First-principles data

PBEsol+D3 gives blue gold (In2Au) a lowest zone-centre optic mode frequency (negative when imaginary) of 123.9 1/cm.